According to PET-MAD, anharmonic (SCPH), static frequency at 300 K, on a structure that the potential relaxed and DFT didn't, orthorhombic Ca2Cu9Au (Immm, no. 71) (temperature: 300) has a static frequency of the lowest Γ-point optical phonon at 300 K from SCPH with a machine-learned potential of 74 cm-1.